First-principles data

## Bi2P2Te4IBr3 (space group Cm)
HSE06+D3(BJ) results
volume of the conventional unit cell: 725.0 Å³
number of formula units Z: 2

## tantalum niobium nitride Ta2Nb4N3 (space group C2/m)
DFT (PBE) results
volume of the conventional unit cell (18 atoms): 243.3 Å³
volume per atom: 13.52 Å³

## Zn5Te4S (space group P3m1)
r²SCAN+rVV10 results
volume of the conventional unit cell: 526.6 Å³
number of formula units Z: 2

## yttrium scandium telluride YSc2Te3 (space group P6_3/mmc)
r2SCAN meta-GGA results
volume of the conventional unit cell (Z = 2): 322.2 Å³
volume per atom: 26.85 Å³

## In2SeS (space group R3m)
SevenNet-l3i5+D3(BJ) (machine-learned potential) results
volume of the conventional unit cell (hexagonal axes): 339.9 Å³
number of formula units Z: 3

## uranyl molybdate (space group R3)
r²SCAN+rVV10 results
volume of the conventional unit cell (hexagonal axes, 24 atoms): 334.6 Å³

## rubidium silver calcium hydride RbAgCaH4 (space group I4mm)
rev-vdW-DF2 results
volume of the conventional unit cell (14 atoms): 258.9 Å³

## intermetallic LiMgNiPb (space group F-43m)
DFT (PBEsol) results
volume of the conventional unit cell (Z = 4): 257.9 Å³

## scandium tin oxide Sc2SnO5 (space group Cmcm)
SevenNet-0 (machine-learned potential) results
volume of the conventional unit cell (32 atoms): 441.0 Å³
volume per atom: 13.78 Å³

## zinc telluride (space group F-43m)
r2SCAN meta-GGA results
volume of the conventional unit cell (Z = 4): 228.5 Å³

## intermetallic Ta4Pt (space group Fmmm)
r2SCAN meta-GGA results
volume of the conventional unit cell: 348.4 Å³
number of formula units Z: 4

## CdIn4P4S (space group R3m)
r2SCAN meta-GGA results
volume of the conventional unit cell (hexagonal axes): 771.7 Å³
number of formula units Z: 3
volume per atom: 25.72 Å³